Within PET-OMAD-S (machine-learned potential), ordered PbTe₀.₇₅S₀.₂₅ in Pm-3m (remark: doubtful: the cell and its end members may not have kept one structure) is found to have an excess enthalpy over a mechanical mixture of Fm-3m PbTe and Fm-3m PbS of 53.38 meV per atom.
Within B3LYP, ordered PbTe₀.₅S₀.₅ in P4/mmm (remark: doubtful: it includes the strain energy of another functional's geometry) is found to have an excess enthalpy over a mechanical mixture of Fm-3m PbTe and Fm-3m PbS of 113.6 meV per atom.